DFT results

| Crystal | Case | Functional | Upper cut-off frequency enclosing 50% of the integrated spectral thermal conductivity κ(ω) [cm^-1] | Upper cut-off frequency enclosing 90% of the integrated spectral thermal conductivity κ(ω) [cm^-1] |
|---|---|---|---|---|
| spinel CdY2Se4 | calculated at 300 K | r2SCAN+rVV10 | 26 | 91 |